Pd3ScH2 (space group I4/mmm, No. 139) | r²SCAN | resistivity ρ at 300 K: 12.6 μΩ-cm